DFT results

[r2SCAN] Pr2Ti2O5S2 (space group I4/mmm, No. 139): average ion-clamped dielectric constant = 6.20
[r2SCAN] CsErCdTe3 (space group Cmcm, No. 63): average ion-clamped dielectric constant = 6.10, average total dielectric constant (electronic + ionic) = 11.7, average polar optical phonon (POP) energy = 16 meV, mean phonon energy = 11 meV
[r2SCAN] caesium zinc phosphate (space group Pna2_1, No. 33): average ion-clamped dielectric constant = 2.59
[r2SCAN] HgCd2O3 (space group R-3m, No. 166): average ion-clamped dielectric constant = 5.72